DFT results

| compound | space group | method | pressure coefficient dν/dP of the highest optical mode at Γ [cm⁻¹ per GPa] | Gruneisen parameter of the highest-frequency Gamma-point phonon | dω/dP of the highest Raman-active mode [cm⁻¹ per GPa] | γ_min for Γ-point modes with ω > 50 cm⁻¹ | B (hydrostatic compression) [GPa] | highest Γ-point phonon frequency without LO–TO splitting [cm-1] |
|---|---|---|---|---|---|---|---|---|
| manganese platinum oxide (MnPt₃O₈) | R3̄m | r2SCAN | 1.77 | 0.30 | 3.89 | -0.21 | 103 | 609 |
| CrN2 | P-6m2 | r2SCAN | 4.63 | 1.31 | 4.63 | 0.73 | 328 | 1157 |